1. MoRh2 [Pnma]: DFT-r2SCAN enthalpy of formation -0.26 eV/atom
2. Rh3Ir [Pm-3m]: PET-OMat-S (machine-learned potential) lowest zone-centre optic mode frequency (negative when imaginary) 147.4 cm-1